DFT results

ZnSiSbAs in I212121, 1 + 1 superlattice
functional: HSE06
mean distance from Sb to its 4 nearest neighbours: 2.582 Å